DFT results

Mn$_{2}$CoZnC in P4/mmm; GGA-PBEsol (remark: other calculations of this phase find no net moment); total magnetic moment per formula unit: 4.90 μB